Calculated properties

Calculations on PbHg2CdF8 (space group I-4m2, no. 119) with r²SCAN yield an energy above hull of 7 meV/atom, a cohesive energy of 3.05 eV/atom, a density of 8.28 g/cm³ and a formation energy with spin-orbit coupling of -2.023 eV/atom. Calculations on Ta2Ru5Ge (space group Pbam, no. 55) with r²SCAN yield a field gradient Vzz (Ta) of -7.45 ×10²¹ V/m², a field gradient's asymmetry (Ta) of 0.17, a quadrupole coupling size (Ta) of 571 MHz, a highest NQR line (Ta) of 122 MHz, a field gradient Vzz (Ge) of 6.22 ×10²¹ V/m² and a field gradient's asymmetry (Ge) of 0.49. Calculations on a neutral S vacancy in Ca2SiS4 (space group Pnma) (site 4c at 0.05 0.25 0.72, S-rich) with r²SCAN yield a formation energy of 3.44 eV. Calculations on the (010) surface plane of Sr2Mn2O5 (space group Pbam, no. 55) (O-terminated, with Sr beneath, from the bulk band edges) with r2SCAN+U yield a surface electron affinity of 3.35 eV. Calculations on EuTl3 (space group P63/mmc) with r²SCAN yield a magnetic moment of 0.00 μB/atom. With r²SCAN, we obtain for amorphous Cu38N32Zr30 (remark: a learned potential made the glass) a density of 6.809 g/cm³, a mean coordination of 8.933, a mean bond length of 2.592 Å and a formation energy of -0.841 eV/atom. With r2SCAN+U, we obtain for CaFe8In4V2O24 (space group P-3m1) a volume of 12.1 Å³/atom. With r2SCAN+SOC, we obtain for NaLi2AcBi2 (space group P-3m1) a valence spin splitting of 0.00 meV, a valence spin splitting coefficient α of 0.00 eV Å, a conduction spin splitting of 0.00 meV and a conduction spin splitting coefficient α of 0.00 eV Å. Calculations on Cs2FeCrS4 (space group Fddd, no. 70) with r2SCAN+rVV10 yield a magnetic moment of 0.00 μB/atom. Calculations on KCa2IO6 (space group Pmn2_1, no. 31) with r²SCAN yield a mean Bader charge (K) of 0.85 e, a mean Bader charge (Ca) of 1.62 e, a mean Bader charge (I) of 3.65 e and a mean Bader charge (O) of -1.29 e. With r²SCAN, we obtain for Mo3Fe2SiC (space group Fd-3m, no. 227) a bulk modulus of 262 GPa. With Stillinger-Weber (force field), we obtain for Zn3Hg2SeTe4 (space group R3m, no. 160) a shear modulus (Hill average) of 17.71 GPa, a Young's modulus (Hill average) of 47.45 GPa, an elastic constant C11 of 71.57 GPa, an elastic constant C12 of 36.80 GPa, an elastic constant C13 of 36.34 GPa and an elastic constant C33 of 81.94 GPa.